Computed values

1. MoIrGe [Pnma, orthorhombic]: DFT (r2SCAN) cell volume V (Z = 4) 180.7 Å³, volume per atom 15.06 Å³
2. zinc-blende SnC [F-43m]: LAK cell volume V (8 atoms) 132.7 Å³